Computed values

We ran r²SCAN with HSE06 band edges on Al incorporated on the Sn sublattice in trigonal CBTS (P3121) (at the defect's most favorable μ limit) and found that its formation energy in the +1 charge state with the Fermi level at the valence band maximum is 1.09 eV, its formation energy in the 0 charge state with the Fermi level at the valence band maximum is 0.85 eV and its formation energy in the -1 charge state with the Fermi level at the valence band maximum is 0.92 eV.